Simulation summary

* InNb5 (space group Cmmm): r²SCAN 11 component of the elastic stiffness tensor in Voigt notation 221 GPa, 12 component of the elastic stiffness tensor in Voigt notation 119 GPa, 13 component of the elastic stiffness tensor in Voigt notation 130 GPa, 22 component of the elastic stiffness tensor in Voigt notation 247 GPa, 23 component of the elastic stiffness tensor in Voigt notation 133 GPa, 33 component of the elastic stiffness tensor in Voigt notation 235 GPa
* Zn3GeO5 (space group P2_1/c): r²SCAN net spin moment 0.0 Bohr magnetons per atom
* WZn2CaN4 (space group Pmn2_1): r²SCAN calculated band gap 2.7 eV
* Ga8Pt3Pd (space group Pm-3m): r²SCAN (remark: doubtful) n(589 nm) 0.812, n(193 nm) 1.472
* AlPt5Ge (space group P4/mmm): r²SCAN wavelength of the dip in R(λ) 560 nm, reflectance R(λ_dip) 60 %
* Ni6CrNb (space group Pmm2): r²SCAN largest sphere-integrated spin magnetic moment 2.53 μB
* PdFr2Po2 (space group Immm): r2SCAN+rVV10 energy above the convex hull 0.0 meV/atom, calculated density 7.72 g/cc, formation energy per atom including spin-orbit coupling -0.705 eV/atom
* Pb2Cu(BO3)2 (space group P21/c): r2SCAN+U Bader volume averaged over Pb sites 20.9 Å³, Bader volume averaged over Cu sites 11.0 Å³, Bader volume averaged over B sites 1.6 Å³, Bader volume averaged over O sites 13.9 Å³
* CuAg4Ba2Ge3 (space group P-4m2): PET-MAD-S 1.6 (machine-learned potential) atomic volume 23 Å3/atom
* PtHfMg (space group P4/nmm): r²SCAN principal EFG component V_zz at the Mg site -1.17 ×10²¹ V/m², EFG asymmetry parameter η at the Mg site 0.00, magnitude of the Mg quadrupole coupling constant 5.64 MHz, highest-frequency Mg NQR line 1.69 MHz, EFG asymmetry parameter η at the Hf site 0.00
* CeReH9 (space group P63/mmc): r²SCAN n(Ce 5d) per atom summed over filled states 1.5, normalized first moment of the occupied Ce 5d projected density of states about E_F -5.82 eV, n(Ce 4f) per atom summed over filled states 1.5, normalized first moment of the occupied Ce 4f projected density of states about E_F -0.38 eV, n(Re 5d) per atom summed over filled states 6.0, normalized first moment of the occupied Re 5d projected density of states about E_F -5.86 eV
* In2Cu2Se3S (space group C2): a search for surface states (r2SCAN+rVV10) (remark: may differ on a face or cut of like energy) calculated band gap of the surface at the semilocal level 0.15 eV